Simulation summary

PuLaO5 (C2/c, no. 15) / r2SCAN / ΔE to next VB (same spin): 0.00 eV
UPbRb2Te4 (P2/m, no. 10) / r2SCAN+rVV10 / ΔE to next VB (same spin): 0.29 eV
CrCaF5 (Immm, no. 71) / r2SCAN+U / ΔE to next VB (same spin): 0.03 eV
Pt2CuAg2O6 (C2/m, no. 12) / r2SCAN / ΔE to next VB (same spin): 0.39 eV
Gd6IrCl10 (P-1) / r2SCAN+rVV10 / ΔE to next VB (same spin): 0.24 eV